Simulation summary

With r²SCAN, we obtain for the Sc-Cu compound ScCu4 (space group I4/m) a width of the energy range where the principal components of Re ε differ in sign of 0.00 eV and a mean interband ε″ (800–2500 nm) of 20. With r²SCAN, we obtain for the Sr-Mg-Pd compound SrMg3Pd (space group P21/m) a width of the energy range where the principal components of Re ε differ in sign of 0.00 eV and a mean interband ε″ (800–2500 nm) of 45. With r²SCAN, we obtain for the Sr-Ni-Ga compound SrNi2Ga2 (space group Fddd) a width of the energy range where the principal components of Re ε differ in sign of 0.00 eV and a mean interband ε″ (800–2500 nm) of 37. With r²SCAN, we obtain for the Ca-Au compound CaAu2 (space group Imma) a width of the energy range where the principal components of Re ε differ in sign of 0.00 eV and a mean interband ε″ (800–2500 nm) of 16. With r²SCAN, we obtain for the Y-Rh-Ga compound Y2RhGa3 (space group Cm) a width of the energy range where the principal components of Re ε differ in sign of 0.00 eV and a mean interband ε″ (800–2500 nm) of 34. Calculations on the Ca-Mg-Ga compound CaMg6Ga6 (space group Immm) with r²SCAN yield a width of the energy range where the principal components of Re ε differ in sign of 0.00 eV and a mean interband ε″ (800–2500 nm) of 67. Calculations on the W-Pd compound WPd8 (space group I4/mmm) with r²SCAN yield a width of the energy range where the principal components of Re ε differ in sign of 0.00 eV and a mean interband ε″ (800–2500 nm) of 57. Calculations on CaYPd5Si2 (space group P4/mmm) with r²SCAN yield a width of the energy range where the principal components of Re ε differ in sign of 0.00 eV and a mean interband ε″ (800–2500 nm) of 36. Calculations on the Ca-Zn-In compound Ca2Zn2In (space group C2/m) with r²SCAN yield a width of the energy range where the principal components of Re ε differ in sign of 0.00 eV and a mean interband ε″ (800–2500 nm) of 39. With r²SCAN, we obtain for Mg2Ni3Ir (space group R-3m) a width of the energy range where the principal components of Re ε differ in sign of 0.00 eV and a mean interband ε″ (800–2500 nm) of 51. Calculations on the strontium tin antimonide SrSn2Sb (space group P4/mmm) with r2SCAN+rVV10 yield a width of the energy range where the principal components of Re ε differ in sign of 0.00 eV and a mean interband ε″ (800–2500 nm) of 54. With r²SCAN, we obtain for the Ca-Mg-Pd compound Ca2MgPd (space group P4/mmm) a width of the energy range where the principal components of Re ε differ in sign of 0.00 eV and a mean interband ε″ (800–2500 nm) of 25.